Crystal; Space group; System; Method; Result
ZrTiSb2; R-3m; -; PBEsol+DMFT; "max. long-lived d moment (PM state) 0.411 μ_B; largest equal-time local magnetic moment of any d shell 1.706 μ_B; quasi-particle mass in units of the bare band mass 1.310"
NiAlPt; No. 156; -; GGA-PBEsol; atomic volume 13.2 Å³/atom
SnSc3Te2; No. 71; -; PET-OMAD-S (machine-learned potential); atomic volume 24.5 Å³/atom
FeCa2N2; No. 62; -; r²SCAN; "iron electric field gradient (V_zz) 12.1 ×10²¹ V/m²; electric field gradient asymmetry η at the iron nucleus 0.52"
Ti3ZrC3; Cmcm; -; MACE-MPA-0 (machine-learned potential); ΔH_f -0.78 eV per atom
NbTi2Se6; No. 12; -; r²SCAN+rVV10; "shear modulus G 18.9 GPa; Young's modulus E 48.6 GPa; Poisson's coefficient ν 0.28; crystal density 5.40 g/cm^3; hydrostatic bulk modulus 32.0 GPa; universal anisotropy 8.0"
C16H14FeN6S4; No. 2; (10-1) surface plane, terminated by S over S (out of CS), C (out of CS), H, C and H3N; r²SCAN+rVV10; "occupied surface-state level above the bulk VBM 0.13 eV; mean tensile surface stress (τ_11 + τ_22)/2 -0.1 N/m"
Li5Mn; No. 65; on the lattice of MnPt5; r²SCAN; "electronic DOS in a window of about ±0.2 eV centered on the Fermi energy 0.479 states/eV per atom; spin polarization ratio near the Fermi energy -24.13 %; largest local magnetic moment (spin contribution) 4.406 μ_B"